Computed values

Formula; Symmetry; Method; Result
AgRbCsCl3; P21/m, monoclinic; hybrid DFT (HSE06); "theoretical direct gap Eg^dir 4.26 eV; theoretical SOC-corrected band gap 4.20 eV"
InGa3P3Sb; R3m; MACE-MPA-0 (machine-learned potential); bulk modulus K 58 GPa